Calculated properties

With r²SCAN-L, we obtain for PdNiIn (P4/nmm) a unit cell volume (Z = 2) of 97.56 Å³ and a volume per atom of 16.26 Å³.
With DFT (r2SCAN), we obtain for Ag2HgSiSe4 (P1) a volume of the unit cell of 203.5 Å³ and a number of atoms in the cell of 8.
Calculations on TaMoO4 (Cmmm) with DFT-PBEsol yield a cell volume V of 135.4 Å³ and a number of atoms in the cell of 12.
Calculations on C4Cl6 (C2) with r²SCAN+rVV10 yield a volume of the conventional unit cell (Z = 2) of 465.6 Å³.
Calculations on Ag3NO4 (P-43n) with DFT-PBE yield a conventional cell volume (Z = 2) of 207.8 Å³ and a volume per atom of 12.99 Å³.
With DFT (r2SCAN), we obtain for MoFe3Al6Si2 (P4/mmm) a conventional cell volume (36 atoms) of 469.1 Å³ and a volume per atom of 13.03 Å³.
With DFT-PBE, we obtain for BaSr2Hf3O9 (P-3m1) a unit cell volume of 214.5 Å³, a number of atoms in the cell of 15 and a volume per atom of 14.30 Å³.
With DFT (r2SCAN), we obtain for Cu2InAlS4 (I-42m) a unit-cell volume (16 atoms) of 314.6 Å³ and a volume per atom of 19.66 Å³.